crystal  space group  functional  average DOS within approximately ±0.2 eV of the Fermi level [states/eV per atom]  spin polarisation in the vicinity of the Fermi level [%]  maximum spin magnetic moment on a single atom [Bohr magnetons]
VTiPtSe₆  P3m1  DFT-LDA  0.430  39.32  1.138